LaNiCuGa (space group R3m) | HISS | density of states within about 0.4 eV of the Fermi energy 0.520 states/eV per atom
SnNbTa₂S₈ (space group Pmm2, #25), cell parameters taken from Ta₂NbVS₈ | r²SCAN+D3(BJ) | density of states within about 0.4 eV of the Fermi energy 0.464 states/eV per atom
Nb₂SSe₃ (space group P-6m2, #187), Ta_Nb center (site 1 of 3), substitution level 1/12 | HSE06+D3(BJ) | density of states within about 0.4 eV of the Fermi energy 0.601 states/eV per atom
SrCuIn3 (space group I4mm) | r2SCAN meta-GGA | density of states within about 0.4 eV of the Fermi energy 0.375 states/eV per atom